Crystal	Symmetry	System	observed	Theory	Result
NiMnF6	R-3	-	-	r2SCAN+U fit to orders, mean field	mean-field estimate of the Curie point from J_ij fitted to spin-configuration energies 63 K
manganese rhodium oxide (MnRhO3)	R3, rhombohedral	transition: Curie	-	r2SCAN+U fit to orders, mean field	mean-field estimate of the Curie point from J_ij fitted to spin-configuration energies 778 K
spinel cobalt ferrite	-	transition: Curie	Curie-Weiss temperature 812 K (inverse spinel)	r2SCAN+U fit to orders	mean-field estimate of the Curie point from J_ij fitted to spin-configuration energies 379 K; Curie-Weiss temperature from energy mapping -306 K; magnon bandwidth from energy mapping 92 meV; spin stiffness D (fit to magnetic orderings) 115 meV Å²